{"compound": "InGaS2", "space_group": "R3m", "method": "r²SCAN+rVV10", "magnetic moment [μB/atom]": 0.00}
{"compound": "K2NiF4-type Rb2MgF4", "method": "r²SCAN", "magnetic moment [μB/atom]": 0.00}